| compound | space group | case | functional | result |
|---|---|---|---|---|
| Y2Ir4ZnGe3 | P-4m2 | - | DFT-r2SCAN | theoretical band gap with spin-orbit coupling 0.00 eV |
| BaSr5S6 | C2/m | holes | r2SCAN with spin–orbit coupling | highest power factor over relaxation time (with a coefficient of at least 100 microvolt per K, 300 K) 11 ×10¹⁰ W/(m K² s) |